Calculated properties

Compound & Space group & Method & Remark & Net moment [μB/formula unit] \\
\hline
CsNb$_3$SnSb$_4$ & P6/mmm, no. 191 & r2SCAN+rVV10 & - & 0.00 \\
AgInGeSe$_4$ & I-4, no. 82 & r2SCAN+rVV10 & - & 0.00 \\
Ni$_4$Mo$_4$O$_{17}$(O$_2$) & P1, no. 1 & r2SCAN+U & - & 0.00 \\
Cs$_3$Nb$_2$I$_9$ & P6$_3$/mmc, no. 194 & r2SCAN+rVV10 & - & 0.00 \\
FeOCl & Pmn2$_1$, no. 31 & r2SCAN+rVV10 & - & 0.00 \\
Os2NbIn & Fm-3m & r2SCAN & - & 0.00 \\
HfSnO$_4$ & P-4m2, no. 115 & HSE06 & - & 0.00 \\
RbScSnO$_4$ & Pm, no. 6 & r2SCAN & - & 0.00 \\
Zr3CoZn & Cmmm & r2SCAN & - & 0.00 \\
Pd$_2$CuAl$_4$ & R-3m, no. 166 & r2SCAN+rVV10 & - & 0.00 \\
SrSiB$_2$O$_6$ & P1, no. 1 & r2SCAN & - & 0.00 \\
Zn$_2$ScAlO$_5$ & P6$_3$/mmc, no. 194 & r2SCAN & - & 0.00 \\
BeCN$_2$ & P-4m2, no. 115 & r2SCAN & - & 0.00 \\
BiCuSe2 & P3m1 & r2SCAN+rVV10 & - & 0.00 \\
RbTaPdAs$_2$ & P3m1, no. 156 & r2SCAN+rVV10 & - & 0.00 \\
Y3TaInAlSi4 & Pm & r2SCAN & - & 0.00 \\
Ba$_2$ScVO$_6$ & Fm-3m, no. 225 & r2SCAN & - & 0.00 \\
MoFe$_9$Sb$_3$ & Ama2, no. 40 & r2SCAN & the magnetic order is undecided & 23.18 \\
CuS & R-3m & r2SCAN & - & 0.00 \\
Ta$_4$N$_5$ & I4/m, no. 87 & PBEsol & - & 0.00 \\
Hf$_6$InSn & Pm-3, no. 200 & r2SCAN & - & 0.77 \\
Zr$_6$N$_5$ & C2/m, no. 12 & r2SCAN & - & 0.00 \\
BaSrMgWO$_6$ & F-43m, no. 216 & r2SCAN & - & 0.00 \\
Co$_2$Ni$_3$Ag & P4/mmm, no. 123 & PBEsol & another spin order may be lower & 5.24 \\